Calculated properties

With r²SCAN, we obtain for LaNiSn$_{2}$ (space group Cmcm) a unit-cell volume of 377.0 Å³ and a number of formula units Z of 4.
Calculations on GdScV$_{2}$Ge$_{2}$ (space group I4mm) with r²SCAN yield a unit-cell volume (Z = 2) of 232.9 Å³.
Calculations on C2H8Co2O8P2 (space group P21/c) with r²SCAN+rVV10 yield a unit cell volume of 400.4 Å³, a number of atoms in the cell of 44 and a volume per atom of 9.100 Å³.
Calculations on Cs$_{2}$AuScI$_{6}$ (space group P4/mmm) with r²SCAN yield a unit cell volume (10 atoms) of 423.9 Å³.
With HSE, we obtain for Mg2CdSc6In3 (space group C2/m) a cell volume V (Z = 2) of 538.0 Å³ and a volume per atom of 22.42 Å³.
With SG4, we obtain for Zr$_{4}$AuGa (space group I422) a volume of the unit cell of 242.2 Å³ and a number of formula units Z of 2.
With GGA-PBEsol, we obtain for Ir$_{2}$TiCuAl$_{2}$ (space group P4mm) a unit cell volume of 167.0 Å³ and a number of formula units Z of 2.
Calculations on hexagonal tantalum diboride with GGA-PBE yield a unit cell volume (Z = 1) of 27.65 Å³.
With DFT-LDA, we obtain for Ca$_{2}$BiVO$_{6}$ (space group I4/m) a conventional cell volume (Z = 2) of 252.3 Å³.
Calculations on PtPd5 (space group P-62m) with MACE-MPA-0 (machine-learned potential) yield a unit-cell volume (6 atoms) of 93.44 Å³.
With HSE, we obtain for TlGaO$_{3}$ (space group Pna2$_{1}$) a unit-cell volume of 528.4 Å³ and a number of atoms in the cell of 40.
Calculations on KTcF5 (space group C2/c) with r²SCAN yield a conventional cell volume of 516.9 Å³, a number of atoms in the cell of 28 and a volume per atom of 18.46 Å³.
With GGA-PBE, we obtain for Si$_{2}$Bi$_{2}$O (space group I4/mmm) a unit cell volume (10 atoms) of 306.6 Å³ and a volume per atom of 30.66 Å³.
With GGA-PBEsol, we obtain for Ru3Ga2Al (space group Cmmm) a cell volume V of 159.5 Å³, a number of atoms in the cell of 12 and a volume per atom of 13.29 Å³.
With GGA-PBEsol, we obtain for Pb$_{3}$Sn$_{2}$BeTe$_{6}$ (space group C2/m) a unit cell volume (24 atoms) of 721.3 Å³.
With GGA-PBEsol, we obtain for InMo (space group P4/nmm) a unit cell volume of 74.32 Å³ and a number of formula units Z of 2.
Calculations on fcc iridium with r²SCAN yield a conventional cell volume of 56.80 Å³ and a number of atoms in the cell of 4.
With r²SCAN, we obtain for Mg$_{2}$W$_{3}$O$_{8}$ (space group P6$_{3}$mc) (remark: doubtful: the cells may differ in a second way, such as a distortion that only some of them made, so their differences needn't come from the stated change) a cell volume of 299.2 Å³, a number of formula units Z of 2 and a volume per atom of 11.51 Å³.
Calculations on CsAlBiH (space group P3m1) with GGA-PBEsol yield a unit cell volume of 117.4 Å³, a number of formula units Z of 1 and a volume per atom of 29.35 Å³.
With r²SCAN, we obtain for LaTcO$_{5}$ (space group Cmcm) a cell volume V of 470.4 Å³ and a number of atoms in the cell of 28.
Calculations on iron disilicide (FeSi$_{2}$) (space group Cmce) with BEEF-vdW yield a cell volume V (48 atoms) of 597.6 Å³ and a volume per atom of 12.45 Å³.
Calculations on Sr2Cu(OH)6 (space group P21/c) with r²SCAN+rVV10 yield a cell volume of 279.3 Å³, a number of atoms in the cell of 30 and a volume per atom of 9.310 Å³.
Calculations on Ca$_{8}$Cd$_{3}$Ag (space group P422) with HSE yield a cell volume V of 409.6 Å³, a number of formula units Z of 1 and a volume per atom of 34.13 Å³.
With PET-OMAD-S (machine-learned potential), we obtain for Ta$_{3}$Mo$_{5}$ (space group P$\bar{4}$m2) a volume of the conventional unit cell (8 atoms) of 128.5 Å³.
With SevenNet-l3i5 (machine-learned potential), we obtain for Ti$_{2}$InN MAX phase a unit cell volume of 116.9 Å³, a number of formula units Z of 2 and a volume per atom of 14.61 Å³.
With r²SCAN, we obtain for ScY3Ag2 (space group P4/mmm) a unit-cell volume of 153.5 Å³, a number of formula units Z of 1 and a volume per atom of 25.59 Å³.
With r²SCAN+D3, we obtain for Nd10OSe14 (space group I41/acd) a cell volume V of 5058 Å³ and a number of atoms in the cell of 200.
Calculations on Sr$_{2}$NiZn (space group R3m) with r²SCAN+rVV10 yield a unit cell volume (hexagonal axes, 12 atoms) of 368.8 Å³.
Calculations on FrRb$_{2}$I$_{3}$ (space group P$\bar{3}$m1) with GGA-PBEsol yield a unit cell volume (Z = 1) of 310.5 Å³.
Calculations on L10 platinum manganese with rVV10 yield a conventional cell volume of 29.88 Å³ and a number of atoms in the cell of 2.
Calculations on Zr$_{2}$NbB$_{6}$ (space group R$\bar{3}$m) with GGA-PBEsol yield a unit-cell volume (hexagonal axes) of 262.6 Å³ and a number of atoms in the cell of 27.
With r²SCAN, we obtain for Al$_{4}$ZrNbO$_{10}$ (space group Amm2) a conventional cell volume of 350.9 Å³, a number of atoms in the cell of 32 and a volume per atom of 10.97 Å³.